{"compound": "Al4 H4 S1 Se3", "space_group": "P1", "method": "rVV10", "unit cell volume (12 atoms) [Å³]": 250.0}
{"compound": "cubic SrF₂", "method": "vdW-DF-cx", "unit cell volume [Å³]": 192.6, "number of formula units Z": 4}
{"compound": "SrCaHf2O6", "space_group": "Fm-3m", "method": "PBEsol", "unit cell volume [Å³]": 541.6, "number of atoms in the cell": 40, "volume per atom [Å³]": 13.54}
{"compound": "FeO", "space_group": "P42/mmc", "method": "HSE06", "unit cell volume [Å³]": 48.40, "number of formula units Z": 2}
{"compound": "MgAl2Se4", "space_group": "I-42m", "method": "r2SCAN+D3(BJ)", "unit cell volume (Z = 2) [Å³]": 346.6}
{"compound": "Br2 Nb1 O1", "space_group": "C2", "method": "r2SCAN+rVV10", "unit cell volume [Å³]": 365.4, "number of atoms in the cell": 16, "volume per atom [Å³]": 22.84}
{"compound": "Hg4 Mg6 P10 Sr5", "space_group": "C2/m", "method": "r²SCAN", "unit cell volume [Å³]": 1174, "number of formula units Z": 2}
{"compound": "Ir1 La1 Y2", "space_group": "Pnma", "method": "r²SCAN", "unit cell volume (16 atoms) [Å³]": 460.0}
{"compound": "Pt1 Sn2 Ti6", "space_group": "P6̄2m", "method": "r2SCAN+SOC", "unit cell volume [Å³]": 162.7, "number of formula units Z": 1, "volume per atom [Å³]": 18.08}
{"compound": "Fe1 Te1", "space_group": "C2/m", "method": "r2SCAN+rVV10", "unit cell volume [Å³]": 204.9, "number of atoms in the cell": 8}
{"compound": "A15 V₃Pd", "space_group": "Pm3̄n", "method": "PBEsol", "unit cell volume [Å³]": 107.2, "number of formula units Z": 2, "volume per atom [Å³]": 13.40}
{"compound": "O8 Sc1 Si2 Ta1", "space_group": "I4̄m2", "method": "vdW-DF2", "unit cell volume [Å³]": 264.6, "number of formula units Z": 2}
{"compound": "S1 Sn3 Te2", "space_group": "P3̄m1", "method": "r2SCAN+rVV10", "unit cell volume [Å³]": 173.8, "number of atoms in the cell": 6}
{"compound": "Rb4SnO4", "space_group": "P-1", "method": "r2SCANh", "unit cell volume (18 atoms) [Å³]": 403.7, "volume per atom [Å³]": 22.43}
{"compound": "F8 Fe1 Sb2", "space_group": "C2/m", "method": "PBEsol", "unit cell volume [Å³]": 325.0, "number of atoms in the cell": 22}
{"compound": "Cl6 Cr1 Mn1 Tl2", "space_group": "I4/mmm", "method": "r2SCAN+rVV10", "unit cell volume (20 atoms) [Å³]": 488.8}
{"compound": "F1 Mn1 O1", "space_group": "P4₁2₁2", "method": "r2SCAN+rVV10", "unit cell volume [Å³]": 126.2, "number of atoms in the cell": 12, "volume per atom [Å³]": 10.52}
{"compound": "full-Heusler Co₂FeSi", "method": "HSEsol", "unit cell volume [Å³]": 172.2, "number of formula units Z": 4, "volume per atom [Å³]": 10.77}
{"compound": "C3 Ta2 Zr1", "space_group": "P3̄m1", "method": "PBEsol", "unit cell volume (6 atoms) [Å³]": 68.93}
{"compound": "Mg7Ti9N16", "space_group": "R-3m", "method": "r²SCAN", "unit cell volume (hexagonal axes, 96 atoms) [Å³]": 930.2}
{"compound": "O4 Si1 Zr1", "space_group": "I4₁/amd", "method": "r²SCAN", "unit cell volume (Z = 4) [Å³]": 263.0}
{"compound": "Cd1 Mg3 S4", "space_group": "I4̄2m", "method": "HSE06", "unit cell volume [Å³]": 372.9, "number of formula units Z": 2}
{"compound": "Co1 K1 O2", "space_group": "I4̄2d", "method": "PET-OMat-S (machine-learned potential)", "unit cell volume [Å³]": 250.3, "number of atoms in the cell": 16}
{"compound": "Sn3PbS3Se", "space_group": "Pmmm", "method": "PET-OMat-S (machine-learned potential)", "unit cell volume [Å³]": 209.5, "number of atoms in the cell": 8, "volume per atom [Å³]": 26.19}